Simulation summary

Task: estimate the r2SCAN+rVV10 result for trigonal RbYHgI6 in P312.
Answer: formation energy -1.16 eV/atom

Q: What does r2SCAN+rVV10 give for SrYSi4N7 in P63mc?
A: The formation energy is -1.54 eV/atom.

Q: What does r2SCAN+U+rVV10 give for monoclinic CdMnH2Cl8 in C2/m?
A: The formation energy is -0.91 eV/atom.

Q: What does DFT-r2SCAN give for tetragonal ScCrO4 in I4_1/amd?
A: The formation energy is -2.70 eV/atom.

Q: What does DFT-HSE06 give for hexagonal PtCuGa in P6_3/mmc (remark: doubtful: it includes the strain energy of another functional's geometry)?
A: The formation energy is -0.49 eV/atom.

Q: What does DFT (LDA) give for rhombohedral ScIn3BN5 in R3m (remark: doubtful: it includes the strain energy of another functional's geometry)?
A: The formation energy is -0.42 eV/atom.

Task: estimate the DFT-PBEsol result for hexagonal Hf4N2AsTe in P-6m2.
Answer: formation energy -1.26 eV/atom

Q: What does DFT-r2SCAN give for orthorhombic LaMo2B6 in Immm?
A: The formation energy is -0.51 eV/atom.

Task: estimate the DFT-r2SCAN result for cubic PbSrCrSnO6 in F-43m.
Answer: formation energy -2.09 eV/atom

Task: estimate the r2SCAN+rVV10 result for tetragonal TiO(NO3)2 in I-4.
Answer: formation energy -1.14 eV/atom

Q: What does MACE-MPA-0 (machine-learned potential) give for MnPtAg in I4mm?
A: The formation energy is -0.11 eV/atom.

Task: estimate the r2SCAN+rVV10 result for orthorhombic Cs2NaYSb2 in Ibam.
Answer: formation energy -0.89 eV/atom